Task: estimate the GGA-PBEsol result for Co2 Ge2 La1 Zr1 (space group P-3m1).
Answer: unit-cell volume 107.0 Å³ and number of atoms in the cell 6

Task: estimate the r2SCAN meta-GGA result for Ag8 Mg2 Sc1 (space group C2/m).
Answer: unit-cell volume 389.8 Å³ and number of atoms in the cell 22

Q: What does GGA-PBEsol give for PtIr3GeSi3 (space group Pm)?
A: The unit-cell volume is 117.0 Å³, the number of formula units Z is 1 and the volume per atom is 14.63 Å³.

Q: What does r2SCAN meta-GGA give for ZnTi2V2N3 (space group P63/mmc)?
A: The unit-cell volume is 170.6 Å³ and the number of atoms in the cell is 16.